Calculated properties

When Mo₂AlCsO₈ in P3̄m1 is calculated with r²SCAN, the unit cell volume is 217.6 Å³ and the number of atoms in the cell is 12.
When Al₂IrV in P4/mmm is calculated with HSE, the unit cell volume (Z = 1) is 55.20 Å³.